DFT results

Task: estimate the DFT (r2SCAN) result for molybdenum-tantalum-silicon glass (50 at.% Mo, 18 at.% Ta and 32 at.% Si) (remark: a learned potential made the glass).
Answer: vibrational entropy at 300 K 3.51 k_B per atom and zero-point energy 40.0 meV per atom

Q: What does r²SCAN+rVV10 give for amorphous Ta-Al-Hf-O (cation ratio Ta:Al:Hf = 65:27:8) (remark: a learned potential made the glass)?
A: The vibrational entropy at 300 K is 2.26 k_B per atom and the zero-point energy is 76.0 meV per atom.

Task: estimate the r²SCAN+rVV10 result for amorphous Hf47Ti29Lu24 oxide (remark: a learned potential made the glass).
Answer: vibrational entropy at 300 K 2.42 k_B per atom and zero-point energy 67.9 meV per atom

Task: estimate the r²SCAN+rVV10 result for amorphous Hf30.5Zr4.2Mg3.4O40.2N21.7 (remark: a learned potential made the glass).
Answer: vibrational entropy at 300 K 2.45 k_B per atom and zero-point energy 67.6 meV per atom

Task: estimate the r²SCAN+rVV10 result for amorphous ITZO (In:Sn:Zn = 69:21:10) (remark: a learned potential made the glass).
Answer: vibrational entropy at 300 K 2.67 k_B per atom and zero-point energy 61.6 meV per atom

Task: estimate the r²SCAN+rVV10 result for amorphous Si0.443C0.139N0.418:H (21 at.% H, density 2.658 g/cm³) (remark: a learned potential made the glass).
Answer: vibrational entropy at 300 K 1.080 k_B per atom and zero-point energy 144 meV per atom

Task: estimate the DFT (r2SCAN) result for cobalt-niobium-tantalum-iron glass (63 at.% Co, 20 at.% Nb, 10 at.% Ta and 7 at.% Fe) (remark: a learned potential made the glass; some cells are partly ordered).
Answer: vibrational entropy at 300 K 3.87 k_B per atom and zero-point energy 33.0 meV per atom

Task: estimate the r²SCAN+rVV10 result for amorphous Nb62Bi38 oxide (remark: a learned potential made the glass).
Answer: vibrational entropy at 300 K 2.74 k_B per atom and zero-point energy 64.2 meV per atom

Q: What does r²SCAN+rVV10 give for amorphous Bi58Nb42 oxide (remark: a learned potential made the glass)?
A: The vibrational entropy at 300 K is 2.97 k_B per atom and the zero-point energy is 59.9 meV per atom.

Q: What does r²SCAN+rVV10 give for an amorphous solid of 30.0% CaO, 10.0% Al2O3, 60.0% SiO2 by moles (remark: a learned potential made the glass)?
A: The vibrational entropy at 300 K is 1.90 k_B per atom and the zero-point energy is 92.0 meV per atom.

Q: What does r²SCAN+rVV10 give for amorphous Si31.2La10.4O19.3N39.1 (remark: a learned potential made the glass)?
A: The vibrational entropy at 300 K is 1.76 k_B per atom and the zero-point energy is 95.9 meV per atom.

Q: What does r²SCAN+rVV10 give for amorphous silicon-boron-nitrogen-oxygen (30 at.% Si, 42 at.% B, 19 at.% N and 9 at.% O, density 2.638 g/cm³) (remark: a learned potential made the glass)?
A: The vibrational entropy at 300 K is 1.36 k_B per atom and the zero-point energy is 107 meV per atom.

Q: What does DFT (r2SCAN) give for iron-tantalum-boron glass (76 at.% Fe, 8 at.% Ta and 16 at.% B) (remark: a learned potential made the glass)?
A: The vibrational entropy at 300 K is 3.21 k_B per atom and the zero-point energy is 45.4 meV per atom.

Task: estimate the r²SCAN+rVV10 result for amorphous La-Hf-Ta-O (cation ratio La:Hf:Ta = 61:34:5) (remark: a learned potential made the glass).
Answer: vibrational entropy at 300 K 2.89 k_B per atom and zero-point energy 56.3 meV per atom

Q: What does r²SCAN+rVV10 give for amorphous Y/La-doped HfO2 (18 cation % Y and 6 cation % La) (remark: a learned potential made the glass)?
A: The vibrational entropy at 300 K is 2.51 k_B per atom and the zero-point energy is 65.1 meV per atom.

Task: estimate the r²SCAN+rVV10 result for amorphous Si35.1Y2.2O40.7N21.9 (remark: a learned potential made the glass).
Answer: vibrational entropy at 300 K 1.50 k_B per atom and zero-point energy 105 meV per atom

Task: estimate the DFT (r2SCAN) result for tantalum-nickel-tungsten-boron glass (38 at.% Ta, 26 at.% Ni, 14 at.% W and 22 at.% B) (remark: a learned potential made the glass).
Answer: vibrational entropy at 300 K 3.58 k_B per atom and zero-point energy 44.6 meV per atom

Q: What does r²SCAN+rVV10 give for amorphous Al64La18Y18 oxide (remark: a learned potential made the glass)?
A: The vibrational entropy at 300 K is 2.07 k_B per atom and the zero-point energy is 78.0 meV per atom.

Task: estimate the r²SCAN+rVV10 result for amorphous Si20.4B16.7O56.5N6.3 (remark: a learned potential made the glass).
Answer: vibrational entropy at 300 K 1.61 k_B per atom and zero-point energy 116 meV per atom

Q: What does DFT (r2SCAN) give for tungsten-yttrium glass (64 at.% W and 36 at.% Y) (remark: a learned potential made the glass; the alloy has partly unmixed)?
A: The vibrational entropy at 300 K is 4.90 k_B per atom and the zero-point energy is 23.1 meV per atom.

Q: What does r²SCAN+rVV10 give for amorphous Al25.4Si16.9O28.8N28.8 (remark: a learned potential made the glass)?
A: The vibrational entropy at 300 K is 1.42 k_B per atom and the zero-point energy is 99.9 meV per atom.

Q: What does r²SCAN+rVV10 give for amorphous Si23.4Al9.2Ca5.8O51.7N9.9 (remark: a learned potential made the glass)?
A: The vibrational entropy at 300 K is 1.71 k_B per atom and the zero-point energy is 97.3 meV per atom.

Task: estimate the r²SCAN+rVV10 result for amorphous germanium-selenium-sulfur (15 at.% Ge, 35 at.% Se and 50 at.% S) (remark: a learned potential made the glass).
Answer: vibrational entropy at 300 K 4.35 k_B per atom and zero-point energy 36.3 meV per atom

Q: What does r²SCAN+rVV10 give for amorphous Ta-La-Al-O (cation ratio Ta:La:Al = 60:23:17) (remark: a learned potential made the glass)?
A: The vibrational entropy at 300 K is 2.44 k_B per atom and the zero-point energy is 71.0 meV per atom.